DFT results

Ca2MgPt3 (space group R-3m); r²SCAN; calcium 3d density of states at the Fermi energy per eV per calcium atom: 0.23; platinum 5d density of states at the Fermi energy per eV per platinum atom: 0.18
LaPtGa2Si (space group I4mm); r²SCAN; lanthanum 5d density of states at the Fermi energy per eV per lanthanum atom: 0.35; lanthanum 4f density of states at the Fermi energy per eV per lanthanum atom: 0.076; platinum 5d density of states at the Fermi energy per eV per platinum atom: 0.13; gallium 4s density of states at the Fermi energy per eV per gallium atom: 0.057; gallium 4p density of states at the Fermi energy per eV per gallium atom: 0.21; silicon 3p density of states at the Fermi energy per eV per silicon atom: 0.20
CoPd (space group Pmma); r²SCAN; cobalt 3d density of states at the Fermi energy per eV per cobalt atom: 0.79; palladium 4d density of states at the Fermi energy per eV per palladium atom: 0.26
YNbB4 (space group Immm); r²SCAN; yttrium 4d density of states at the Fermi energy per eV per yttrium atom: 0.14; niobium 4d density of states at the Fermi energy per eV per niobium atom: 0.46; boron 2p density of states at the Fermi energy per eV per boron atom: 0.049